Calculated properties

| Compound | Symmetry | Method | Result |
|---|---|---|---|
| Sr2ZrPbO6 | P4mm | DFT (PBE) | volume of the unit cell (10 atoms) 156.1 Å³; volume per atom 15.61 Å³ |
| TaAs2 (tantalum diarsenide) | P6_422 | optB88-vdW | cell volume 156.7 Å³; number of formula units Z 3 |